Task: estimate the RPBE result for B20 MnSi (space group P213).
Answer: spin moment of manganese 1.02 μB
Experiment gives MnSi (P213) an ordered moment of 0.4 μB (cubic B20, for Mn, helimagnetic ordered state).

Q: What does PET-OMat-S (machine-learned potential) give for ordered Al0.25In0.75Te (space group I422, tetragonal) (remark: doubtful: the cell and its end members may not have kept one structure)?
A: The energy relative to the composition-weighted average of InTe and AlTe in their I4/mcm forms is 92.63 meV atom⁻¹.

Q: What does r²SCAN+rVV10 with HSE06 band edges give for the ZrGeTe4(010) (Cmc21)/RbSmO2(10-14) (R-3m) heterointerface (remark: 4f levels left out)?
A: The valence band offset of the film with respect to the substrate is 1.23 eV and the conduction band offset of the film with respect to the substrate is -3.02 eV.

Task: estimate the DFT-HSE06 result for the (71-1) surface of Ga4TiO8 (space group C2/m) (ending in Ga4TiO8 over Ga4TiO8, from the bulk band edges).
Answer: valence band maximum below the vacuum level 8.72 eV

Q: What does DFT-r2SCAN give for UB12 (space group Fm-3m, cubic)?
A: The elastic stiffness C11 is 489 GPa, the elastic stiffness C12 is 106 GPa and the elastic stiffness C44 is 268 GPa.

Task: estimate the DFT-r2SCAN result for Ba2CaOsO6 (space group Fm-3m, cubic).
Answer: Os–O nearest-neighbor distance 1.92 Å, Ca–O nearest-neighbor distance 2.26 Å and Ba–O nearest-neighbor distance 2.96 Å

Q: What does DFT-HSE06 give for CaCu2P4 (space group Fddd, orthorhombic)?
A: The calculated VBM–CBM gap is 0.00 eV.

Task: estimate the r²SCAN with HSE06's shift result for a-Si-Ba-O-N (cation ratio Si:Ba = 64:36, N/(N+O) = 0.49) (remark: a learned potential made the glass).
Answer: calculated Tauc bandgap Eg 4.412 eV and refractive index at a wavelength of 633 nm 1.843

Q: What does DFT-PBEsol give for Sn2Ge3C (space group Imm2)?
A: The softest optical mode frequency at q = 0 (negative if unstable) is 41.59 cm⁻¹.

Task: estimate the DFT-r2SCAN result for langasite-type Ca3Al3NbSi2O14.
Answer: thermal pressure coefficient along the a axis at room temperature 2.5 MPa/K, thermal pressure slope ∂Pth/∂T along b at room temperature 2.5 MPa/K and temperature derivative of thermal pressure in the c direction at room temperature 2.8 MPa/K

Task: estimate the DFT-r2SCAN result for Mn13Pd7Cu (space group Imm2, orthorhombic).
Answer: bulk elastic modulus 117 GPa

Q: What does TPSSh give for wurtzite AlN?
A: The calculated VBM–CBM gap is 5.07 eV.
When AlN (P63mc) is measured, the band gap is 6.2 eV (2H, direct).

Task: estimate the DFT-r2SCAN result for the (001) facet of MgRuO4 (space group P21/c, monoclinic) (7.5 Å film).
Answer: average distance from each atom to its closest neighbor 1.854 Å, height difference between the highest and lowest nuclei in the film 6.755 Å and shortest interatomic distance 1.749 Å

Task: estimate the r²SCAN + SOC result for Sc3IrC4 (space group Immm, orthorhombic) (remark: The undoped crystal's own electrons and holes change the coefficient by 10 μV/K or more up to 10²¹ per cm³ at 300 K, up to 10²¹ at 600 K and up to 10²¹ at 900 K, and the second set's often at heavier doping and lower temperature too. Those values hang on the overlap, and on giving electrons and holes the same relaxation time. r2SCAN can close a real gap).
Answer: intrinsic Seebeck coefficient at room temperature 8 uV/K, intrinsic Seebeck coefficient at 600 K 15 uV/K and intrinsic Seebeck coefficient at 900 K 20 uV/K

Task: estimate the r²SCAN+U result for CaMnP2O7 (space group P-1, triclinic).
Answer: total magnetic moment per atom 0.00 μ_B/atom

Task: estimate the r²SCAN with HSE06 band edges result for a native germanium interstitial (Ge_{i}) in ordered Sr0.5Ca1.5Ge (space group Pmc21, orthorhombic) (in the growth that favours it most) (remark: further charges may be stable).
Answer: defect formation energy with EF halfway between the VBM and CBM 1.75 eV

Task: estimate the DFT-HSE06 result for a chromium atom occupying a titanium lattice site (Cr_{Ti}) (site 2 of 2) in Ti2WMoC3 (space group P1, triclinic) (1 in 8) (remark: doubtful: it includes the strain energy of another functional's geometry).
Answer: energy of substitution 3.63 eV

Q: What does r²SCAN+rVV10 with HSE06 band edges give for a lithium atom occupying a strontium lattice site (Li_{Sr}) in inverse perovskite Sr3GeO (space group Pnma, orthorhombic) (site 8d at 0.22 0.03 0.72, in the growth that favours it most)?
A: The defect formation energy with EF halfway between the VBM and CBM is 0.48 eV.

Q: What does rVV10 give for Cu2VTeS3 (space group Cm, monoclinic)?
A: The cell volume per atom is 22.7 Å^3/atom.

Q: What does r²SCAN+rVV10 give for Ca2GeO4(100) (Pnma) covered by Mo2C(010) (Pbcn)?
A: The d_min (film–substrate) is 2.14 Å and the interfacial dipole shift is 3.27 eV.

Q: What does r²SCAN with HSE06 band edges give for a missing oxygen atom (V_{O}) in zircon-type YAsO4 (remark: further charges may be stable)?
A: The zero-phonon line for electron capture in charge state +1 is 4.30 eV, the reorganisation energy λ for electron capture by a centre of charge +1 is 1.15 eV, the average phonon energy for electron capture in charge state +1 is 67 meV, the Huang–Rhys factor (lower bound) for electron capture in the +1 charge state is 17.1, the classical barrier height Eb for radiationless electron capture at defect charge +1 is 2.16 eV and the free-to-bound emission peak (radiative electron capture, initial q = +1) is 3.15 eV.

Task: estimate the DFT-PBEsol result for the (110) facet of Zr3Fe (space group P4/mmm, tetragonal) (6.8 Å film).
Answer: average distance from each atom to its closest neighbor 2.720 Å, height difference between the highest and lowest nuclei in the film 4.441 Å and shortest interatomic distance 2.561 Å

Task: estimate the rVV10 result for a sheet of HfTeSe4 (space group C2/m) (1 layer).
Answer: surface electron affinity (EA) 4.79 eV

Q: What does DFT-r2SCAN give for Rh6IrGa (space group P4/mmm, tetragonal)?
A: The ε′(633 nm) is -30 and the imaginary part of the dielectric function at 633 nm is 38.